Boltzmann equation in r2SCAN+rVV10, with Hg's mass set to 112.4 predicts that Cd1 Hg1 Se1 Te1 (No. 160) (temperature: 300, mass of: Hg, mass: 112.4) has a mean fractional linewidth ⟨Γ/ω⟩ at T = 300 K from the phonon BTE (r2SCAN, one element assigned a different mass) of 8.99 %.